r2SCAN predicts that the (001) surface plane of SrCu₂O₃ (space group Cmmm, no. 65) (top layer a half layer of Sr, then Cu₂O₃, from the bulk band edges) has a CBM depth below vacuum of 0.9 eV.

r2SCAN gives AuSiP (space group R3m, no. 160) an ab-plane effective electron mass of 0.17 m_0 and an electron m* (∥ c) of 0.16 m_0.

r2SCAN+rVV10 with HSE06 band edges gives Sr on Ag's site in AgGa2AsSe2 (space group I-4m2) (in the growth that favours it most) a ΔHf (EF = E_VBM + Eg/2) of 1.65 eV.

HSE06 gives CuIn2GeO6 (space group P1) a largest magnitude of the magnetisation integrated over one Cu-centred atomic sphere of 0.76 Bohr magnetons.

r2SCAN gives NbNiRh₂ (space group P4/mmm, no. 123) an average interband ε₂ between 800 and 2500 nm of 32.

HSE06 predicts that YFe2Ge2 (space group I4/mmm) (remark: doubtful: the run may have ended in a false, metastable or unconverged electronic or spin state) has a density of electronic states g(E) within roughly 0.2 eV on either side of the Fermi level of 0.251 states/eV per atom, a spin polarisation near the Fermi level of -0.21 % and a highest spin moment of any atom of 1.400 Bohr magnetons.

HSE06 predicts that Mg₂TeO₅ (space group C2/c, no. 15) (remark: doubtful: it includes the strain energy of another functional's geometry) has a formation energy from the elements of -2.0 eV per atom.

r2SCAN+rVV10 gives C₁₀H₁₄F₆N₂O₄V₂ (space group P1̄, no. 2) a Curie temperature TC of 0.47 K, a magnetic ordering temperature in the mean-field approximation of 2.7 K, a Curie–Weiss temperature of 2.7 K and a spin-wave bandwidth of 2.9 meV.